With MACE-MPA-0 (machine-learned potential), we obtain for Ru2NiGeSi2 (space group P4/mmm) a cell volume V of 75.15 Å³ and a number of atoms in the cell of 6.

Calculations on LuIr3 (space group R-3m) with DFT-PBE yield a cell volume V (hexagonal axes) of 629.6 Å³ and a number of atoms in the cell of 36.

Calculations on KBaOs2O6 (space group Fm-3m) with DFT-r2SCAN yield a cell volume V of 498.0 Å³ and a number of atoms in the cell of 40.

With GFN1-xTB (tight binding), we obtain for cubic aluminium phosphide a cell volume V of 171.9 Å³ and a number of atoms in the cell of 8.

With DFT-PBEsol, we obtain for Sr4Au4InAg3 (space group P1) a cell volume V (12 atoms) of 294.5 Å³.

With HISS+SOC, we obtain for MgHg2ZnTe4 (space group P-4m2) a cell volume V of 260.5 Å³, a number of formula units Z of 1 and a volume per atom of 32.56 Å³.

Calculations on CH4N2Te (space group P4/nmm) with HSE06+D3(BJ) yield a cell volume V (16 atoms) of 211.8 Å³ and a volume per atom of 13.24 Å³.

With PET-OMat-S (machine-learned potential), we obtain for Pt2CoNiAl6 (space group Pm) a cell volume V (Z = 1) of 150.7 Å³ and a volume per atom of 15.07 Å³.

Calculations on Pd2AuTl (space group P42/mmc) with DFT-r2SCAN yield a cell volume V of 279.2 Å³, a number of atoms in the cell of 16 and a volume per atom of 17.45 Å³.

With r²SCAN+rVV10, we obtain for SiO(OH)F (space group P212121) a cell volume V (20 atoms) of 235.8 Å³ and a volume per atom of 11.79 Å³.

Calculations on wurtzite ZnTe (space group P63mc) with bond-order (force field) yield a cell volume V of 109.6 Å³, a number of atoms in the cell of 4 and a volume per atom of 27.41 Å³.

Calculations on rock-salt tin(II) sulfide with PET-MAD-S 1.6 (machine-learned potential) yield a cell volume V (8 atoms) of 197.9 Å³.

With DFT-HSE06, we obtain for V3Mo2 (space group I4/mmm) a cell volume V of 138.5 Å³ and a number of formula units Z of 2.

With DFT-r2SCAN, we obtain for Sr2Ni4Ga3Si (space group P-4m2) a cell volume V (10 atoms) of 172.7 Å³.

With DFT-r2SCAN, we obtain for YCoSi2 (space group Cmcm) a cell volume V of 257.6 Å³ and a number of atoms in the cell of 16.

With PET-OMat-S (machine-learned potential), we obtain for rutile vanadium dioxide (space group P42/mnm) a cell volume V (Z = 2) of 61.82 Å³.